{"formula": "Nb2Ni", "sg": "I4/mcm", "xc": "SevenNet-0 (machine-learned potential)", "elastic constant C44 [GPa]": 34.67, "Poisson's ratio (Hill average)": 0.431, "longitudinal speed of sound in a polycrystal [km/s]": 5.352, "transverse speed of sound in a polycrystal [km/s]": 1.862, "elastic Debye temperature [K]": 250.7}
{"formula": "CuZnS2", "sg": "No. 156", "xc": "SevenNet-l3i5 (machine-learned potential)", "elastic constant C44 [GPa]": 16.54, "Poisson's ratio (Hill average)": 0.385, "longitudinal speed of sound in a polycrystal [km/s]": 4.909, "transverse speed of sound in a polycrystal [km/s]": 2.126, "elastic Debye temperature [K]": 268.0}
{"formula": "KBC", "sg": "No. 187", "xc": "PBEsol", "elastic constant C44 [GPa]": 47.93, "Poisson's ratio (Hill average)": 0.188, "longitudinal speed of sound in a polycrystal [km/s]": 9.240, "transverse speed of sound in a polycrystal [km/s]": 5.727, "elastic Debye temperature [K]": 836.0}
{"formula": "MgAgNiAl", "sg": "No. 216", "xc": "PBEsol", "elastic constant C44 [GPa]": 65.13, "Drude plasma energy (mean over directions) [eV]": 7.256, "resistivity times mean free path, ρλ (mean over directions) [10⁻¹⁶ Ω m²]": 8.457, "Poisson's ratio (Hill average)": 0.334, "longitudinal speed of sound in a polycrystal [km/s]": 5.191, "transverse speed of sound in a polycrystal [km/s]": 2.592}
{"formula": "LaCu2Si3", "sg": "No. 191", "xc": "MACE-MPA-0 (machine-learned potential)", "elastic constant C44 [GPa]": 35.18, "Poisson's ratio (Hill average)": 0.358, "longitudinal speed of sound in a polycrystal [km/s]": 4.808, "transverse speed of sound in a polycrystal [km/s]": 2.263, "elastic Debye temperature [K]": 296.3}
{"formula": "MgY2GeN4", "sg": "No. 121", "xc": "PET-OMat-S (machine-learned potential)", "elastic constant C44 [GPa]": 47.33, "Poisson's ratio (Hill average)": 0.349, "longitudinal speed of sound in a polycrystal [km/s]": 6.003, "transverse speed of sound in a polycrystal [km/s]": 2.891, "elastic Debye temperature [K]": 390.0}
{"formula": "Ta2Ti3C2N3", "sg": "No. 156", "xc": "MACE-MPA-0 (machine-learned potential)", "elastic constant C44 [GPa]": 18.30, "Poisson's ratio (Hill average)": 0.371}
{"formula": "VAsO5", "sg": "P4/nmm", "xc": "PET-OMat-S+D3(BJ) (machine-learned potential)", "elastic constant C44 [GPa]": 22.29, "Poisson's ratio (Hill average)": 0.257}
{"formula": "Co2IrAl4", "sg": "No. 166", "xc": "MACE-MPA-0 (machine-learned potential)", "elastic constant C44 [GPa]": 88.63, "Poisson's ratio (Hill average)": 0.252, "longitudinal speed of sound in a polycrystal [km/s]": 6.317, "transverse speed of sound in a polycrystal [km/s]": 3.640, "elastic Debye temperature [K]": 505.1}
{"formula": "BaIrNiAu", "sg": "No. 160", "xc": "MACE-MPA-0 (machine-learned potential)", "elastic constant C44 [GPa]": 10.79, "Poisson's ratio (Hill average)": 0.330}
{"formula": "FePtPdNi5", "sg": "No. 123", "xc": "EAM (force field)", "elastic constant C44 [GPa]": 100.6, "Poisson's ratio (Hill average)": 0.365, "longitudinal speed of sound in a polycrystal [km/s]": 4.502, "transverse speed of sound in a polycrystal [km/s]": 2.074, "elastic Debye temperature [K]": 305.4}
{"formula": "LaAgO", "sg": "No. 129", "xc": "MACE-MPA-0 (machine-learned potential)", "elastic constant C44 [GPa]": 18.64, "Poisson's ratio (Hill average)": 0.284, "longitudinal speed of sound in a polycrystal [km/s]": 3.603, "transverse speed of sound in a polycrystal [km/s]": 1.978, "elastic Debye temperature [K]": 236.9}
{"formula": "Ca2AgAu", "sg": "No. 225", "xc": "r²SCAN", "elastic constant C44 [GPa]": 21.89, "Poisson's ratio (Hill average)": 0.321, "longitudinal speed of sound in a polycrystal [km/s]": 3.349, "transverse speed of sound in a polycrystal [km/s]": 1.719, "elastic Debye temperature [K]": 198.2}
{"formula": "Rh3Zn2As", "sg": "P-3m1", "xc": "PET-OMAD-S (machine-learned potential)", "elastic constant C44 [GPa]": 50.40, "Poisson's ratio (Hill average)": 0.364, "longitudinal speed of sound in a polycrystal [km/s]": 4.987, "transverse speed of sound in a polycrystal [km/s]": 2.308, "elastic Debye temperature [K]": 326.1}
{"formula": "Nb2Ni3Co", "sg": "No. 166", "xc": "MACE-MPA-0 (machine-learned potential)", "elastic constant C44 [GPa]": 85.21, "Poisson's ratio (Hill average)": 0.325, "longitudinal speed of sound in a polycrystal [km/s]": 6.114, "transverse speed of sound in a polycrystal [km/s]": 3.111, "elastic Debye temperature [K]": 441.8}
{"formula": "LaV2Si2C", "sg": "No. 123", "xc": "MACE-MPA-0 (machine-learned potential)", "elastic constant C44 [GPa]": 87.09, "Poisson's ratio (Hill average)": 0.249, "longitudinal speed of sound in a polycrystal [km/s]": 6.943, "transverse speed of sound in a polycrystal [km/s]": 4.015, "elastic Debye temperature [K]": 531.2}
{"formula": "Al3B3As4Sb2", "sg": "No. 156", "xc": "SG4", "elastic constant C44 [GPa]": 29.90, "Poisson's ratio (Hill average)": 0.294, "Vickers hardness (empirical estimate) [GPa]": 5.963, "longitudinal speed of sound in a polycrystal [km/s]": 5.391, "transverse speed of sound in a polycrystal [km/s]": 2.912, "elastic Debye temperature [K]": 359.4}
{"formula": "BaNbAuAs2", "sg": "No. 119", "xc": "MACE-MPA-0 (machine-learned potential)", "elastic constant C44 [GPa]": 13.19, "Poisson's ratio (Hill average)": 0.342, "longitudinal speed of sound in a polycrystal [km/s]": 3.359, "transverse speed of sound in a polycrystal [km/s]": 1.648, "elastic Debye temperature [K]": 189.7}
{"formula": "ZrIn2Ga", "sg": "P4/mmm", "xc": "PET-OMAD-S (machine-learned potential)", "elastic constant C44 [GPa]": 43.31, "Poisson's ratio (Hill average)": 0.304, "longitudinal speed of sound in a polycrystal [km/s]": 4.251, "transverse speed of sound in a polycrystal [km/s]": 2.257, "elastic Debye temperature [K]": 276.5}
{"formula": "Cu3Ag", "sg": "No. 194", "xc": "EAM (force field)", "elastic constant C44 [GPa]": 19.92, "Poisson's ratio (Hill average)": 0.428, "longitudinal speed of sound in a polycrystal [km/s]": 3.823, "transverse speed of sound in a polycrystal [km/s]": 1.357, "elastic Debye temperature [K]": 192.4}